Simulation summary

crystal & space group & theory & result \\
\hline
PtSiS & P213 & r2SCAN+rVV10 & unit cell volume (Z = 4) 194.3 Å³ \\
InBi$_{2}$Te$_{4}$ & Pbam & PBEsol & unit cell volume (14 atoms) 450.1 Å³ \\
Co$_{2}$Rh$_{9}$Ir & P4/mmm & r²SCAN & unit cell volume (Z = 1) 161.4 Å³; volume per atom 13.45 Å³ \\
NbIrS4 & Pmn21 & r2SCAN+rVV10 & unit cell volume 462.5 Å³; number of formula units Z 4 \\